Computed values

[r²SCAN] Cr₂RhB₂ (Immm): absorption cross section per unit volume of a small sphere in water from 400 to 700 nm = 10 μm²/μm³, absorption cross section per unit volume of a small sphere in water from 700 to 1350 nm = 2.8 μm²/μm³
[r²SCAN] TaVWMo (F4̄3m): absorption cross section per unit volume of a small sphere in water from 400 to 700 nm = 11 μm²/μm³, absorption cross section per unit volume of a small sphere in water from 700 to 1350 nm = 4.6 μm²/μm³
[r²SCAN] Zr₅Zn (Cmmm): absorption cross section per unit volume of a small sphere in water from 400 to 700 nm = 14 μm²/μm³, absorption cross section per unit volume of a small sphere in water from 700 to 1350 nm = 3.8 μm²/μm³
[r²SCAN] Ca₂AuZn₄Ge₃ (P4̄m2): absorption cross section per unit volume of a small sphere in water from 400 to 700 nm = 11 μm²/μm³, absorption cross section per unit volume of a small sphere in water from 700 to 1350 nm = 7.6 μm²/μm³
[r²SCAN] CaMgZn₂Ga₂ (P3̄m1): absorption cross section per unit volume of a small sphere in water from 400 to 700 nm = 12 μm²/μm³, absorption cross section per unit volume of a small sphere in water from 700 to 1350 nm = 5.6 μm²/μm³
[r²SCAN] Sc₃NiIn (P6₃/mmc): absorption cross section per unit volume of a small sphere in water from 400 to 700 nm = 16 μm²/μm³, absorption cross section per unit volume of a small sphere in water from 700 to 1350 nm = 5.5 μm²/μm³
[r²SCAN] Zr₃Ir₂Sn₃ (P6̄2m): absorption cross section per unit volume of a small sphere in water from 400 to 700 nm = 12 μm²/μm³, absorption cross section per unit volume of a small sphere in water from 700 to 1350 nm = 4.1 μm²/μm³
[r2SCAN+rVV10] InSnTe₃ (C2/m): absorption cross section per unit volume of a small sphere in water from 400 to 700 nm = 11 μm²/μm³, absorption cross section per unit volume of a small sphere in water from 700 to 1350 nm = 4.9 μm²/μm³
[r²SCAN] ThP₂ (Pnma): absorption cross section per unit volume of a small sphere in water from 400 to 700 nm = 7.1 μm²/μm³, absorption cross section per unit volume of a small sphere in water from 700 to 1350 nm = 2.3 μm²/μm³
[r²SCAN] Ti2Ni4Zn3 (C2/m): absorption cross section per unit volume of a small sphere in water from 400 to 700 nm = 11 μm²/μm³, absorption cross section per unit volume of a small sphere in water from 700 to 1350 nm = 4.2 μm²/μm³
[r2SCAN+rVV10] ZrTaSe4 (P2/m): absorption cross section per unit volume of a small sphere in water from 400 to 700 nm = 20 μm²/μm³, absorption cross section per unit volume of a small sphere in water from 700 to 1350 nm = 6.6 μm²/μm³
[r2SCAN+rVV10] HgCd₂In₂Br₆ (P2/m): absorption cross section per unit volume of a small sphere in water from 400 to 700 nm = 7.5 μm²/μm³, absorption cross section per unit volume of a small sphere in water from 700 to 1350 nm = 12 μm²/μm³
[r²SCAN] Zr₆ZnIn (Pm3̄): absorption cross section per unit volume of a small sphere in water from 400 to 700 nm = 15 μm²/μm³, absorption cross section per unit volume of a small sphere in water from 700 to 1350 nm = 3.6 μm²/μm³
[r²SCAN] Hf6Si2B (P-62m): absorption cross section per unit volume of a small sphere in water from 400 to 700 nm = 16 μm²/μm³, absorption cross section per unit volume of a small sphere in water from 700 to 1350 nm = 4.0 μm²/μm³
[r²SCAN] NaGdRhH₆ (F4̄3m): absorption cross section per unit volume of a small sphere in water from 400 to 700 nm = 15 μm²/μm³, absorption cross section per unit volume of a small sphere in water from 700 to 1350 nm = 20 μm²/μm³
[r2SCAN+rVV10] YBiTe (I4/mmm): absorption cross section per unit volume of a small sphere in water from 400 to 700 nm = 15 μm²/μm³, absorption cross section per unit volume of a small sphere in water from 700 to 1350 nm = 9.3 μm²/μm³
[r²SCAN] La₂CuAl₇ (P4mm): absorption cross section per unit volume of a small sphere in water from 400 to 700 nm = 11 μm²/μm³, absorption cross section per unit volume of a small sphere in water from 700 to 1350 nm = 4.0 μm²/μm³
[r2SCAN+rVV10] BaSrCuZn (R3m): absorption cross section per unit volume of a small sphere in water from 400 to 700 nm = 49 μm²/μm³, absorption cross section per unit volume of a small sphere in water from 700 to 1350 nm = 5.9 μm²/μm³
[r²SCAN] Ca₂IrPdN (P4/mmm): absorption cross section per unit volume of a small sphere in water from 400 to 700 nm = 27 μm²/μm³, absorption cross section per unit volume of a small sphere in water from 700 to 1350 nm = 6.0 μm²/μm³
[r²SCAN] Nb₂Si (I4/mcm): absorption cross section per unit volume of a small sphere in water from 400 to 700 nm = 11 μm²/μm³, absorption cross section per unit volume of a small sphere in water from 700 to 1350 nm = 4.7 μm²/μm³
[r²SCAN] La2AuZn16 (R3m): absorption cross section per unit volume of a small sphere in water from 400 to 700 nm = 12 μm²/μm³, absorption cross section per unit volume of a small sphere in water from 700 to 1350 nm = 3.8 μm²/μm³
[r²SCAN] CaPt4Ge2 (P42/mnm): absorption cross section per unit volume of a small sphere in water from 400 to 700 nm = 17 μm²/μm³, absorption cross section per unit volume of a small sphere in water from 700 to 1350 nm = 5.2 μm²/μm³
[r²SCAN] LaPdPt₂Ga₂ (Cmmm): absorption cross section per unit volume of a small sphere in water from 400 to 700 nm = 23 μm²/μm³, absorption cross section per unit volume of a small sphere in water from 700 to 1350 nm = 5.7 μm²/μm³
[r²SCAN] Yb7Co4InGe12 (P4/m): absorption cross section per unit volume of a small sphere in water from 400 to 700 nm = 13 μm²/μm³, absorption cross section per unit volume of a small sphere in water from 700 to 1350 nm = 6.7 μm²/μm³